DFT results

We ran r²SCAN+rVV10 on Bi1 Cl1 Mn1 Se2 (space group #12) and found that its occupied Se 4p band center relative to the valence band maximum is -2.96 eV, its number of 3p electrons per chlorine atom in filled states is 5.6 and its occupied Cl 3p band center relative to the valence band maximum is -3.58 eV.
We ran r²SCAN+rVV10 on In2 Te4 V1 (space group #164) and found that its occupied Te 5s band center relative to the valence band maximum is -11.43 eV, its number of 5p electrons per tellurium atom in filled states is 4.4 and its occupied Te 5p band center relative to the valence band maximum is -2.88 eV.
We ran r²SCAN+rVV10 on CdSnAsP (space group Cc) and found that its occupied As 4s band center relative to the valence band maximum is -10.71 eV, its number of 4p electrons per arsenic atom in filled states is 4.0, its occupied As 4p band center relative to the valence band maximum is -2.50 eV, its number of 3p electrons per phosphorus atom in filled states is 4.1 and its occupied P 3p band center relative to the valence band maximum is -2.77 eV.
When Ag2 S1 Se3 Sn1 Sr1 (space group #1) is calculated with r²SCAN+rVV10, the occupied Se 4p band center relative to the valence band maximum is -3.68 eV, the number of 3p electrons per sulfur atom in filled states is 4.9 and the occupied S 3p band center relative to the valence band maximum is -3.96 eV.